Computed values

TaTlO₃ (Fd3̄m)
functional: MACE-MPA-0 (machine-learned potential)
cell volume V (80 atoms): 1247 Å³

Ba2LuSbO6 (Fm-3m)
functional: DFT-PBEsol
cell volume: 578.6 Å³
number of atoms in the cell: 40
volume per atom: 14.47 Å³

B2 LaIn
functional: DFT-HSE06
volume of the conventional unit cell (Z = 1): 61.09 Å³

SnPbSTe (R3m)
functional: DFT-PBE
conventional cell volume (hexagonal axes, 12 atoms): 356.2 Å³
volume per atom: 29.68 Å³

RbTl2CaCl5 (Immm)
functional: r²SCAN+rVV10
unit-cell volume (18 atoms): 583.4 Å³

orpiment (arsenic trisulfide)
functional: OFR2
unit cell volume (Z = 4): 476.8 Å³
volume per atom: 23.84 Å³

AuMn₄C₂As (P6̄m2)
functional: DFT-r2SCAN
cell volume V: 94.48 Å³
number of atoms in the cell: 8

L12 TaCo3 (Pm-3m)
functional: PET-OMat-S (machine-learned potential)
unit cell volume (4 atoms): 48.05 Å³

Cu₂NCl (C2)
functional: PET-OMat-S (machine-learned potential)
volume of the conventional unit cell (8 atoms): 118.7 Å³

W₆TaHf₂ (C2/m)
functional: DFT-PBEsol
cell volume: 300.7 Å³
number of formula units Z: 2
volume per atom: 16.71 Å³

Pt₄PaTh₂ (P1̄)
functional: DFT-r2SCAN
unit cell volume (14 atoms): 309.3 Å³

fcc scandium
functional: CHGNet 0.3.0 (machine-learned potential)
unit-cell volume (4 atoms): 98.61 Å³

cubic MoCaO₃
functional: DFT-PBEsol
unit cell volume (Z = 1): 60.25 Å³

Nb₃Hf₂N₅ (R3̄m)
functional: DFT-PBEsol
cell volume V (hexagonal axes, Z = 3): 324.5 Å³

TiAl₂NiO₆ (R3)
functional: r²SCAN+U
unit-cell volume (hexagonal axes, 30 atoms): 278.4 Å³

grumiplucite (HgBi₂S₄)
functional: r²SCAN+rVV10
unit cell volume: 709.5 Å³
number of atoms in the cell: 28
volume per atom: 25.34 Å³